Calculated properties

Task: estimate the DFT-HSE06 result for the sulfur-tin pair (S_O–Sn_Hf) in m-HfO2 (remark: a level of S_O–Sn_Hf may be missing).
Answer: binding energy (positive if they attract) (S_O(+4) + Sn_Hf(0) → S_O–Sn_Hf(+4)) 0.49 eV, binding energy (positive if they attract) (S_O(+2) + Sn_Hf(0) → S_O–Sn_Hf(+2)) 0.28 eV, binding energy (positive if they attract) (S_O(0) + Sn_Hf(0) → S_O–Sn_Hf(0)) 0.74 eV and binding energy (positive if they attract) (S_O(0) + Sn_Hf(-2) → S_O–Sn_Hf(-2)) 0.64 eV